P4N3Cl11 in R3, No. 146 was studied in r2SCAN+rVV10, where its electron mass (in the ab plane) equals 5.2 m_e and its electron mass (along c) equals 3.3 m_e.